formula; space group; system; functional; remark; result
MgCoZn; Imma; -; r²SCAN; -; "electric field gradient V_zz at Mg 0.86 ×10²¹ V/m²; asymmetry parameter of the electric field gradient at Mg 0.74; magnitude of the Mg quadrupole coupling constant 4.14 MHz; highest zero-field quadrupole resonance frequency of the Mg nuclei 1.14 MHz; electric field gradient V_zz at Co 2.16 ×10²¹ V/m²; asymmetry parameter of the electric field gradient at Co 0.73"
LaFr₂F₆; P6̄2m; -; HSE06; -; calculated band-gap energy 0.00 eV
Cr₂Ce₂Si₂C; C2/m; -; r²SCAN; -; density of electronic states at ε_F 0.76 per eV per atom
BeHfB; P6̄m2; -; r²SCAN; -; "optical absorption per unit volume of a small spherical particle in water between 400 and 700 nm 29 μm²/μm³; optical absorption per unit volume of a small spherical particle in water between 700 and 1350 nm 7.1 μm²/μm³"
Na₂CsGd₃S₆; C2/m; -; GGA-PBEsol; -; lowest Γ-point phonon frequency excluding acoustic modes (imaginary reported as negative) 63.99 cm^-1
SrSI; C2/m; -; r²SCAN+rVV10; -; "energy above hull (E_hull) 34 meV per atom; atomization energy per atom 3.93 eV/atom; mass per unit volume 3.84 g/cm3; formation energy with SOC -1.759 eV/atom"
hexagonal La2O3; P-3m1; N on O's site next to N on O's site; r²SCAN; "the host may rearrange around N_O–N_O(+8); N_O–N_O(+8) may not be converged; N_O(+4) may not be converged; a level of N_O–N_O may be missing"; association energy for N_O (q = +4) + N_O (q = +4) -> (N_O–N_O) (q = +8) (positive means attraction) -1.21 eV
Cu2ZnGeTeS3; P1; -; r²SCAN; -; "mass per unit volume 4.97 g/cm3; energy relative to the most stable decomposition products 49 meV per atom; atomization energy per atom 3.47 eV/atom"
lutetium tantalate; Cmcm; -; GGA-PBEsol; -; "modulus of rigidity (Hill average) 33.75 GPa; E_VRH 86.90 GPa; polycrystalline Poisson's ratio ν (Hill average) 0.287; v_L (polycrystal) 3.881 km s⁻¹; transverse elastic wave velocity in the polycrystal 2.120 km s⁻¹"
Ag₂BaSiSe₄; I222; -; LDA; -; formation energy from the elements -0.76 eV/atom
ZnNi₂Hf₃; P4/mmm; -; r²SCAN; -; resistivity × MFP, worst axis 11.1 ×10⁻¹⁶ Ω m²
C₃H₂N₂O₃; P2₁/c; -; r²SCAN+rVV10; -; VB1–VB2 splitting 0.00 eV
Sr₅Se₂S₂Te; Immm; -; GGA-PBEsol; doubtful; average electron effective mass 0.40 m_0
Mg2Ga2Al3; Cmmm; -; r²SCAN; -; "mean Bader basin volume V_Bader of Mg 6.3 Å^3; mean Bader basin volume V_Bader of Ga 24.7 Å^3; mean Bader basin volume V_Bader of Al 20.4 Å^3"
CaS2; I4/mcm; -; PET-OMAD-S (machine-learned potential); without LO-TO splitting; ω_max(Γ) 474 cm^-1
2D heterostructure ZrS₂/MoTe₂; -; -; HSE06 with r²SCAN's spin-orbit shift; unreliable, as it has next to no gap; "calculated band gap E_g of MoTe₂ 1.37 eV; calculated band gap E_g of ZrS₂ 1.98 eV"
PtCo₂; Cmcm; ε = -3.6% along [100], all other strain components zero; PBEsol+DMFT; -; "maximum long-time d-shell magnetic moment in the paramagnetic phase 0.865 Bohr magnetons; maximum equal-time d-shell moment 1.652 Bohr magnetons; ratio of the quasiparticle effective mass to the band mass 2.137"
LaRbSiS₄; Pnma; -; r²SCAN+rVV10; -; "b-axis electron effective mass 1.1 m_0; effective mass of electrons along the crystallographic c axis 1.9 m_0"
GaRh₂Sr₂; C2/c; -; r²SCAN; -; "minimum Rh–Ga interatomic distance 2.53 Å; minimum Sr–Rh interatomic distance 3.10 Å"
AlPd₅; Cmmm; -; EAM (force field); -; "modulus of rigidity (Hill average) 43.82 GPa; E_VRH 120.6 GPa; polycrystalline Poisson's ratio ν (Hill average) 0.376; v_L (polycrystal) 4.627 km s⁻¹; transverse elastic wave velocity in the polycrystal 2.062 km s⁻¹; Debye temperature from elastic wave velocities 280.8 K"
AlV₂N; P6₃/mmc; -; GGA-PBEsol; -; lowest Γ-point phonon frequency excluding acoustic modes (imaginary reported as negative) 105.1 cm^-1
Ag2InSbS4; Pmn21; -; r²SCAN+rVV10; -; "mean Bader basin volume V_Bader of Ag 21.5 Å^3; mean Bader basin volume V_Bader of In 18.5 Å^3; mean Bader basin volume V_Bader of Sb 23.6 Å^3; mean Bader basin volume V_Bader of S 26.4 Å^3"
ZrSe₅; Cmcm; freestanding sheet, layer number N = 1; PET-OMAD-S+D3(BJ) (machine-learned potential); -; cleavage energy E_cl 0.56 J/m^2
Mg₂Ge₂As₃P; C2; -; r²SCAN; -; "effective hole mass along a direction tilted 14° from the normal to the b–c plane 0.26 m_0; hole effective mass at 14 degrees from the crystallographic c direction 0.56 m_0; effective hole mass parallel to b 0.56 m_0"